Computed values

Crystal & Symmetry & Method & Mean interband ε2 from 800 to 2500 nm \\
\hline
orthorhombic AlHfSi & Cmcm, orthorhombic & r²SCAN & 21 \\
tetragonal AuCoMn$_{2}$ & P4/mmm, tetragonal & r²SCAN & 38 \\
Sr2CaIn2Bi4 & C2/m & r2SCAN+rVV10 & 9.8 \\
tetragonal NbScTi$_{2}$ & P4/mmm, tetragonal & r²SCAN & 45 \\
monoclinic Co$_{4}$Ga$_{11}$Mg & P2/m, monoclinic & r²SCAN & 19 \\
monoclinic PtSi$_{2}$Ti$_{2}$ & C2/m, monoclinic & r²SCAN & 38 \\
tetragonal Al$_{6}$HfTa & P4/mmm, tetragonal & r²SCAN & 22 \\
tetragonal CrNPtV$_{2}$ & P4/mmm, tetragonal & r²SCAN & 35 \\
Ir2Pt & Immm & r²SCAN & 78 \\
orthorhombic Au$_{10}$Ge$_{2}$Sr & Fmmm, orthorhombic & r²SCAN & 53 \\
tetragonal CrFe$_{2}$MnN & P4/mmm, tetragonal & r²SCAN & 21 \\
ScHf2As3 & C2/m & r²SCAN & 18 \\